DFT results

PW91 gives RhCo [R-3m, #166] a unit cell volume (hexagonal axes, Z = 3) of 76.63 Å³ and a volume per atom of 12.77 Å³. r2SCAN+rVV10 predicts that TlCuSbBr6 [C2, #5] has a unit cell volume of 589.7 Å³ and a number of formula units Z of 2. PET-OMAD-S (machine-learned potential) gives HfRuNiSi2 [I-4m2] a unit cell volume (10 atoms) of 141.4 Å³. r2SCAN+U gives Mg3MnO4 [Pm-3m, #221] a unit cell volume of 78.64 Å³, a number of atoms in the cell of 8 and a volume per atom of 9.830 Å³. HSE06+D3 predicts that C5H13O3P [P21/c, #14] has a unit cell volume of 778.9 Å³ and a number of formula units Z of 4. SevenNet-0 (machine-learned potential) predicts that LaScO3 (lanthanum scandium oxide) [I4/mcm, #140] has a unit cell volume of 268.5 Å³ and a number of atoms in the cell of 20. PBEsol predicts that Ca2RuZnO6 [I4/m, #87] has a unit cell volume (20 atoms) of 225.8 Å³ and a volume per atom of 11.29 Å³. r2SCAN predicts that cubic trilithium bismuthide has a unit cell volume (Z = 4) of 301.0 Å³. MS2 predicts that IrSn2 [Fm-3m, #225] has a unit cell volume of 252.9 Å³ and a number of atoms in the cell of 12. r2SCAN gives Ni12AlSn3 [P4/mmm, #123] a unit cell volume (16 atoms) of 194.6 Å³. LDA predicts that CTe2 [P42/mnm] has a unit cell volume of 186.4 Å³ and a number of formula units Z of 2. PET-OMat-S (machine-learned potential) gives Y4Cd4AlGa3 [Imm2, #44] a unit cell volume of 546.1 Å³ and a number of formula units Z of 2. HSE06 predicts that FeCo2Sb [I4/mmm] (remark: doubtful: it relaxed to a cell whose proportions differ from the given one's by over 8%) has a unit cell volume of 110.0 Å³ and a number of atoms in the cell of 8. r2SCAN+rVV10 predicts that Cs2Cu2PaSe4 [C2/m, #12] has a unit cell volume of 499.9 Å³ and a number of formula units Z of 2. LAK predicts that GaSb (gallium(III) antimonide) has a unit cell volume of 245.7 Å³ and a number of atoms in the cell of 8. r2SCAN gives erbium ferrite orthoferrite a unit cell volume of 219.6 Å³, a number of formula units Z of 4 and a volume per atom of 10.98 Å³. r2SCAN predicts that Ti2PtPdGa2 [P-6m2, #187] has a unit cell volume (6 atoms) of 90.97 Å³. PBEsol predicts that BeAlSiO4(OH) [P21/c, #14] has a unit cell volume (36 atoms) of 313.6 Å³. Stillinger-Weber (force field) gives CdZnS2 [P-4m2, #115] a unit cell volume of 88.62 Å³, a number of formula units Z of 1 and a volume per atom of 22.16 Å³. r2SCAN+SOC predicts that CaLaS2F [P4/nmm, #129] has a unit cell volume of 228.7 Å³ and a number of formula units Z of 2. SevenNet-0 (machine-learned potential) gives RuAuF6 [P-31c, #163] a unit cell volume (Z = 2) of 237.1 Å³ and a volume per atom of 14.82 Å³. r2SCAN+rVV10 predicts that orthorhombic MnNiGe has a unit cell volume of 155.9 Å³, a number of formula units Z of 4 and a volume per atom of 12.99 Å³. LDA predicts that HfW [Pm-3m] has a unit cell volume (2 atoms) of 34.88 Å³. HSE06 predicts that InGaS3 [P61] has a unit cell volume of 723.6 Å³, a number of formula units Z of 6 and a volume per atom of 24.12 Å³.